## BaRhIrGa2 [I-4m2, #119]
PET-OMat-S (machine-learned potential) results
lowest optical-branch frequency at the BZ center (negative for an imaginary mode): 84.63 1/cm

## La2Rh2Zn [C2/c, #15]
r2SCAN meta-GGA results
resistivity × MFP, worst axis: 27.1 ×10⁻¹⁶ Ω m²

## Na2AgTlF6 [R3, #146], -1% (11-20) biaxial strain
HSE06 hybrid DFT results
a-axis lattice constant: 5.842 Å
c-axis length: 15.42 Å
mass per unit volume: 5.110 g/cm^3
mean distance to the closest neighbouring atom: 2.212 Å
smallest first-neighbour distance of sodium: 2.252 Å
largest Na–ligand distance in the first coordination shell: 2.413 Å

## LiNbO3-type MgTiO3 [R3c, #161], Mg_i
r²SCAN with HSE06 band edges results
remark: further charges may be stable
N_unpaired (q = +2): 0.00
N_unpaired (q = +1): 1

## Sr2PdZrO6 [P21/c, #14]
r²SCAN shifted to the HSE06 gap results
photon energy at which the direct absorption coefficient reaches 1 μm⁻¹: 3.11 eV
theoretical offset of the absorption onset above the band gap: 0.16 eV
photon energy at which the direct absorption coefficient reaches 10 μm⁻¹: 3.67 eV
589 nm absorption coefficient due to k-conserving transitions: 0.00 per μm
ideal solar conversion efficiency of a 0.5 micron thick PV cell without phonon-assisted absorption: 3.4 %

## La3Ir2Si4 [C2/m, #12], 193Ir Mössbauer resonance
r2SCAN meta-GGA results
isomer shift (IS) at the Ir site relative to Ir metal: 1.11 mm/s

## La3Al3Ge2 [Cmcm, #63]
r2SCAN meta-GGA results
absorption cross section per unit volume of a small sphere in water from 400 to 700 nm: 15 μm²/μm³
absorption cross section per unit volume of a small sphere in water from 700 to 1350 nm: 5.9 μm²/μm³

## Ba3Si4P6 [P21/m]
r²SCAN + SOC results
remark: The undoped crystal's own electrons and holes change the coefficient by 10 μV/K or more up to 10¹⁹ per cm³ at 900 K, and the second set's often at heavier doping and lower temperature too. Those values hang on the gap, and on giving electrons and holes the same relaxation time. r2SCAN usually makes a gap too narrow. HSE06 gives these bands a gap of 1.08 eV
S (undoped, highest-σ direction, 600 K): -546 uV/K
S (undoped, highest-σ direction, 900 K): -454 uV/K
intrinsic thermopower along the second most conductive direction at 600 K: 445 uV/K
intrinsic thermopower along the second most conductive direction at 900 K: 368 uV/K
intrinsic S at T = 600 K along the principal axis with the smallest σ: 207 uV/K
intrinsic S at T = 900 K along the principal axis with the smallest σ: 94 uV/K

## AgGaS2 [Pna21], Ga vacancy
r²SCAN with HSE06 band edges results
remark: further charges may be stable
N_unpaired (q = +2): 1
N_unpaired (q = +1): 0.00
N_unpaired (q = -1): 0.00
N_unpaired (q = -2): 1
N_unpaired (q = -3): 0.00

## BiOF(001) (P4/nmm)/SrTiO3(100) (Pm-3m) heterojunction
r²SCAN+rVV10 with HSE06 band edges results
Ev(BiOF) - Ev(SrTiO3): -0.584 eV
Ec(BiOF) - Ec(SrTiO3): 0.283 eV

## Rb3TaTe2S2 [Fmm2]
r²SCAN+rVV10 results
theoretical smallest same-k valence-to-conduction gap with SOC: 1.98 eV

## VIr7 [Fm-3m, #225]
r2SCAN meta-GGA results
free-carrier plasma frequency: 7.44 eV
Fermi-surface rms average of vF: 6.68 ×10⁵ m/s
electrical resistivity times electron MFP: 6.59 ×10⁻¹⁶ Ω m²
transport spin polarization: 3 %

## Ta2Nb5W5 [C2/m, #12]
r2SCAN meta-GGA results
Ta 5d electron count per atom (filled states): 4.0
Ta 5d-band center vs. EF (occupied states): -1.84 eV
Nb 4d electron count per atom (filled states): 4.3
Nb 4d-band center vs. EF (occupied states): -1.97 eV
W 5d electron count per atom (filled states): 4.9
W 5d-band center vs. EF (occupied states): -2.16 eV

## SrAl2As2 [R-3m, #166]
SevenNet-l3i5 (machine-learned potential) results
B0: 52 GPa

## CsCu2H3 [Cmcm]
r2SCAN meta-GGA results
average Bader charge of Cs: 0.78 e
average Bader charge of Cu: 0.23 e
average Bader charge of H: -0.41 e

## Mg2HgZn5Se8 [P3m1, #156], fixed Mg2HgZn5S8 cell
GW (G0W0@PBEsol) results
theoretical smallest valence-to-conduction band gap at the same k-point: 1.797 eV

## L12 TiNi3 [Pm-3m]
WC results
DOS within ~0.2 eV of EF: 0.428 states/eV per atom
Fermi velocity averaged over the Fermi surface: 2.086 10⁵ m/s

## ZrTiO4 [P1], holes
HSE06 + SOC results
S (600 K, doping 1e+18 cm⁻³): 744 uV/K
S (600 K, doping 1e+19 cm⁻³): 546 uV/K
S (600 K, doping 1e+20 cm⁻³): 350 uV/K
S (600 K, doping 1e+21 cm⁻³): 170 uV/K

## BaDyFe2O5 [Pmma, #51]
r²SCAN+U results
remark: without LO-TO splitting
highest-frequency Γ mode without LO–TO splitting: 636 1/cm

## SrCd2CoF8 [P2/m, #10]
r²SCAN+U results
formation enthalpy: -2.86 eV atom⁻¹

## HfAgIn [Cmcm, #63]
r2SCAN meta-GGA results
average imaginary part of the interband relative permittivity (800–2500 nm): 29

## glassy As19Sb31Se50
r²SCAN+rVV10 results
remark: a learned potential made the glass; this method failed its lab check; its conductivities tend to be low
Allen-Feldman thermal conductivity at 100 K: 0.144 W/mK
Allen-Feldman thermal conductivity at 150 K: 0.153 W/mK
Allen-Feldman thermal conductivity at 200 K: 0.156 W/mK
Allen-Feldman thermal conductivity at 250 K: 0.158 W/mK
Allen-Feldman thermal conductivity at 400 K: 0.160 W/mK
Allen-Feldman thermal conductivity at 500 K: 0.161 W/mK

## CdSe0.25Te0.75/InAs0.1875Sb0.8125 on CdSe0.25Te0.75(110)
HSE06 + SOC results
remark: a layer has next to no gap
Ev(CdSe0.25Te0.75) - Ev(InAs0.1875Sb0.8125): -0.762 eV
theoretical band gap Eg of CdSe0.25Te0.75: 1.146 eV
theoretical band gap Eg of InAs0.1875Sb0.8125: -0.012 eV

## Mg14HfSb [Amm2]
r2SCAN meta-GGA results
NN Mg–Mg separation: 3.03 Å
distance between the nearest hafnium and antimony atoms: 3.09 Å